KPbBiSe3 (P21/m, #11); r2SCAN+rVV10; energy above hull 8 meV/atom; cohesive energy 3.28 eV/atom; density 6.43 g/cm³; formation energy with spin-orbit coupling -0.751 eV/atom